* O'3-sodium nickelate [#12]: r2SCAN meta-GGA computed Eg 0.20 eV
* BaMg2Sb2 [P-3m1]: r2SCAN+rVV10 single-axis rms displacement u_rms (Ba, 298 K) 0.104 Å, single-axis rms displacement u_rms (Mg, 298 K) 0.111 Å, single-axis rms displacement u_rms (Sb, 298 K) 0.096 Å
* Rh5Sn7 [#107], neutral Sn antisite on the Rh site (10-fold site), 36-atom cell, Sn-rich: GGA-PBEsol ΔEf 0.70 eV
* As3LiSi2 [#9]: HSE06 hybrid DFT computed Eg (direct) 1.45 eV, computed SOC-corrected band gap 1.19 eV
* GaAs/In0.0625Ga0.9375As0.875Sb0.125 grown on GaAs(110): HSE06 with spin–orbit coupling ΔEc (In0.0625Ga0.9375As0.875Sb0.125 relative to GaAs) -0.053 eV, ΔEv (GaAs relative to In0.0625Ga0.9375As0.875Sb0.125) -0.261 eV, computed Eg(GaAs) 1.304 eV, computed Eg(In0.0625Ga0.9375As0.875Sb0.125) 0.991 eV
* Al10Mn2Y [#63]: r2SCAN meta-GGA enthalpy of formation -0.29 eV atom⁻¹
* TiMn8Ir5 [Cmmm]: r2SCAN meta-GGA maximum local moment m_max 3.62 μ_B, net magnetization 0.00 T, abs((N_↑ − N_↓)/(N_↑ + N_↓)) at EF 0.00 %, min(E_non-FM) − EFM -319 meV per magnetic atom
* Ag3AuSe2 [R32]: r2SCAN meta-GGA shear elastic modulus 9.5 GPa, Young's modulus of elasticity 27.0 GPa, Poisson ratio (ν) 0.43, D_calc 8.42 g cm⁻³, B 57.0 GPa, universal anisotropy index A^U 4.9; vs measured: Ag3AuSe2 (fischesserite, I4132): density 9.05 g/cm³ (calculated from X-ray cell)
* yttrium sesquiselenide (010) [#70], top layer Y2Se3, then Y2Se3: r2SCAN+rVV10 surface energy 0.61 J m-2
* CoFeSi2Sr [#119], +1.5% biaxial strain in the (001) plane: PET-OMat-S (machine-learned potential) strain energy 4.948 meV per atom, average in-plane stress (tensile positive) 3.095 GPa
* CaMg3GeN4 [Cm], self-trapped electron: r2SCAN meta-GGA (remark: no self-trapped carrier was found) stabilisation energy of the self-trapped state 0.00 eV
* AgBr6CeCs [#163]: r2SCAN+rVV10 me* (DOS) 36 m_0, NC (300 K) 5.5e+21 cm^-3, energy difference between the first and second conduction bands 0.00 eV, valence-band hole effective mass 14 m_0, hole density-of-states effective mass 13 m_0, effective valence band density of states (300 K) 1.2e+21 cm^-3
* Pm-3m SmRh(110) on R32 Ga7Te10(01-12): r2SCAN+rVV10 with HSE06 band edges (remark: this method failed a lab check: a barrier's change between two metals on one substrate; 4f levels left out) Schottky barrier to the conduction band 0.76 eV, Schottky barrier to the valence band 0.73 eV
* AcO8P2Sc [#164]: r2SCAN meta-GGA P 3p orbital occupancy per atom 1.0, normalized first moment of the occupied P 3p projected density of states about the VBM -4.98 eV, O 2p orbital occupancy per atom 5.0, normalized first moment of the occupied O 2p projected density of states about the VBM -2.63 eV
* N2NbO2Ta [#4]: r2SCAN meta-GGA computed Eg (direct) 2.28 eV
* C4Nb2TiW [#156]: GGA-PBEsol cell volume per atom 12.3 Å³/atom